* water (H2O) [Cmc2_1, #36]: HSE06 with spin-orbit coupling HSE06 spin splitting at the conduction band minimum 0.000 meV, bandgap calculated using HSE06 with SOC 7.30 eV, VBM spin splitting (HSE06) 1 meV, linear-in-k spin-splitting parameter of the conduction band edge from HSE06 0.00 eV Å, offset of the smallest direct gap above the band gap from the HSE06 hybrid functional with spin-orbit interaction 0.21 eV, valence-band-edge valley splitting calculated with HSE06 1 meV; vs observed: H2O (ice, P63/mmc): optical gap 7.4 eV (ultraviolet absorption edge)